DFT results

Rh2NbGa in I4/mmm was studied in DFT-r2SCAN, where its EFG tensor eigenvalue Vzz for Ga equals 2.34 ×10²¹ V/m², its Ga quadrupolar asymmetry parameter ηQ equals 0.00, its magnitude of the Ga quadrupole coupling constant equals 9.69 MHz and its position of the highest-frequency peak in the gallium NQR spectrum equals 4.84 MHz.

Within DFT-r2SCAN, HfZrTa4 in F-43m is found to have an EFG tensor eigenvalue Vzz for Hf of 0.00 ×10²¹ V/m², an EFG tensor eigenvalue Vzz for Zr of 0.00 ×10²¹ V/m², an EFG tensor eigenvalue Vzz for Ta of 4.82 ×10²¹ V/m², a Ta quadrupolar asymmetry parameter ηQ of 0.00, a magnitude of the Ta quadrupole coupling constant of 369 MHz and a position of the highest-frequency peak in the tantalum NQR spectrum of 79.1 MHz.

Within r2SCAN+U, Cu3Co(OH)6Cl2 in C2/m is found to have an EFG tensor eigenvalue Vzz for Co of -9.72 ×10²¹ V/m², a Co quadrupolar asymmetry parameter ηQ of 0.92, a magnitude of the Co quadrupole coupling constant of 98.7 MHz, a position of the highest-frequency peak in the cobalt NQR spectrum of 19.2 MHz, an EFG tensor eigenvalue Vzz for Cl of 2.66 ×10²¹ V/m² and a Cl quadrupolar asymmetry parameter ηQ of 0.08.

Within DFT-r2SCAN, Sc2FeAl8 in P4/mmm is found to have an EFG tensor eigenvalue Vzz for Sc of -0.46 ×10²¹ V/m², a Sc quadrupolar asymmetry parameter ηQ of 0.00, a magnitude of the Sc quadrupole coupling constant of 2.44 MHz, a position of the highest-frequency peak in the scandium NQR spectrum of 0.523 MHz, an EFG tensor eigenvalue Vzz for Fe of 1.68 ×10²¹ V/m² and a Fe quadrupolar asymmetry parameter ηQ of 0.00.

Within DFT-r2SCAN, NdNi4B in P6/mmm is found to have an EFG tensor eigenvalue Vzz for B of -0.46 ×10²¹ V/m², a B quadrupolar asymmetry parameter ηQ of 0.00, a magnitude of the B quadrupole coupling constant of 0.450 MHz and a position of the highest-frequency peak in the boron NQR spectrum of 0.225 MHz.

Ga4AlSb5 in R3m was studied in r2SCAN+rVV10, where its EFG tensor eigenvalue Vzz for Al equals 0.071 ×10²¹ V/m², its Al quadrupolar asymmetry parameter ηQ equals 0.00, its magnitude of the Al quadrupole coupling constant equals 0.252 MHz and its position of the highest-frequency peak in the aluminum NQR spectrum equals 0.076 MHz.

Al2Si4O10(O2) in P-1 was studied in r2SCAN+rVV10, where its EFG tensor eigenvalue Vzz for Al equals -0.85 ×10²¹ V/m², its Al quadrupolar asymmetry parameter ηQ equals 0.95, its magnitude of the Al quadrupole coupling constant equals 3.00 MHz and its position of the highest-frequency peak in the aluminum NQR spectrum equals 0.800 MHz.

Sr3Bi2 in R-3c was studied in r2SCAN+rVV10, where its EFG tensor eigenvalue Vzz for Sr equals 6.65 ×10²¹ V/m², its Sr quadrupolar asymmetry parameter ηQ equals 0.20, its magnitude of the Sr quadrupole coupling constant equals 49.1 MHz, its position of the highest-frequency peak in the strontium NQR spectrum equals 8.15 MHz, its EFG tensor eigenvalue Vzz for Bi equals 2.85 ×10²¹ V/m² and its Bi quadrupolar asymmetry parameter ηQ equals 0.00.

BaCa6O(PO4)4 in R-3m was studied in DFT-r2SCAN, where its EFG tensor eigenvalue Vzz for Ba equals 13.7 ×10²¹ V/m², its Ba quadrupolar asymmetry parameter ηQ equals 0.00, its magnitude of the Ba quadrupole coupling constant equals 78.1 MHz, its position of the highest-frequency peak in the barium NQR spectrum equals 39.0 MHz, its EFG tensor eigenvalue Vzz for Ca equals 2.55 ×10²¹ V/m² and its Ca quadrupolar asymmetry parameter ηQ equals 0.69.

Within DFT-r2SCAN, Ti3PdC in C2/m is found to have an EFG tensor eigenvalue Vzz for Pd of -4.89 ×10²¹ V/m², a Pd quadrupolar asymmetry parameter ηQ of 0.41, a magnitude of the Pd quadrupole coupling constant of 78.1 MHz, a position of the highest-frequency peak in the palladium NQR spectrum of 22.7 MHz, an EFG tensor eigenvalue Vzz for C of -0.48 ×10²¹ V/m² and a C quadrupolar asymmetry parameter ηQ of 0.86.

KMgAuSe2 in Cmme was studied in r2SCAN+rVV10, where its EFG tensor eigenvalue Vzz for K equals 0.68 ×10²¹ V/m², its K quadrupolar asymmetry parameter ηQ equals 0.24, its magnitude of the K quadrupole coupling constant equals 0.997 MHz, its position of the highest-frequency peak in the potassium NQR spectrum equals 0.503 MHz, its EFG tensor eigenvalue Vzz for Mg equals 1.40 ×10²¹ V/m² and its Mg quadrupolar asymmetry parameter ηQ equals 0.23.

Within r2SCAN+U, NiVAsO6 in P-31c is found to have an EFG tensor eigenvalue Vzz for Ni of -0.43 ×10²¹ V/m², a Ni quadrupolar asymmetry parameter ηQ of 0.00, a magnitude of the Ni quadrupole coupling constant of 1.69 MHz, a position of the highest-frequency peak in the nickel NQR spectrum of 0.844 MHz, an EFG tensor eigenvalue Vzz for V of 2.79 ×10²¹ V/m² and a V quadrupolar asymmetry parameter ηQ of 0.00.